Calculations on SrRh₃Al₂ (space group P6/mmm) with r2SCAN yield an ε″ (interband, 3 eV) of 6.6 and an ε″ (interband, 5 eV) of 4.7.